β-BaCu₄S₃ was studied in DFT-r2SCAN, where its hole mass along the a-axis equals 0.21 m_0, its c-axis hole effective mass equals 1.5 m_0 and its b-axis hole effective mass equals 1.9 m_0.
defect chalcopyrite HgGa₂Te₄ was studied in r2SCAN+rVV10, where its valence-band hole effective mass within the ab plane equals 0.44 m_0 and its c-axis hole effective mass equals 0.51 m_0.
AuHfF₆ [No. 139] was studied in DFT-r2SCAN, where its valence-band hole effective mass within the ab plane equals 0.91 m_0.
Within r2SCAN+U, MnVSbO₆ [No. 60] is found to have a hole mass along the a-axis of 1.4 m_0 and a c-axis hole effective mass of 2.0 m_0.